Computed values

K2ReMnH6 [Fm-3m] by r2SCAN meta-GGA → ρ_calc 4.64 g/cm3, cohesive energy of the solid 2.60 eV/atom
Th3InC [Pm-3m], wavelength: 485, thickness: 10 by DFT (PBEsol) → CIE 1976 a,b chroma 2, integrated solar absorptance A_sol of an optically flat surface 37 %, visible light transmittance of a film 10 nm thick 20 %, bandwidth of hyperbolic dispersion 0.00 eV, reflectivity difference ΔR between polarisations at λ = 485 nm 0 points
alpha-Sn, 2 GPa by DFT (PBEsol) → Poisson's ratio (Voigt–Reuss–Hill average) 0.314, aggregate compressional wave velocity VP 3.700 km/s, polycrystalline shear wave velocity 1.927 km/s, Debye characteristic temperature from elastic data 199.1 K; vs measured: Sn (I41/amd) at ambient pressure: Poisson's ratio 0.33 (293 K, annealed), longitudinal speed of sound 3380 m/s, or 3.38 km/s (293 K); Sn (gray, Fd-3m) at ambient pressure: Debye temperature 210 K; Sn (β-Sn (white), I41/amd) at ambient pressure: transverse speed of sound 1650 m/s (293 K)
Pd2CuIn [P-6m2] by DFT (PBEsol) → wavenumber of the lowest-lying optical phonon at the Brillouin zone centre (negative if imaginary) 85.87 cm^-1
LiAuF2 [R-3m] by r2SCAN meta-GGA → Fröhlich polaron coupling constant αe of conduction-band electrons 1.37, large electron polaron binding energy 72.4 meV, average LO phonon energy 55 meV, electronic dielectric constant used for the polaron calculation 5.38, static relative permittivity εs entering the polaron model 8.7
Hf2Zr5N7 [C2/m], ε_biax = -1.2% in the (010) plane by DFT (PBEsol) → cell volume per atom 11.5 Å3/atom
PbSnF4 [P4/mmm] by r2SCAN meta-GGA → ρ_calc 6.59 g/cm3, E_compound − E_competing phases 82 meV/atom, cohesive energy of the solid 4.01 eV/atom; vs measured: PbSnF4 (tetragonal, P4/nmm): density 6.57 g/cm³ (X-ray density)
Sc2YN3 [I4/mmm] by PET-OMAD-S (machine-learned potential) (remark: without LO-TO splitting) → highest phonon wavenumber at q = 0 (without LO–TO splitting) 602 cm^-1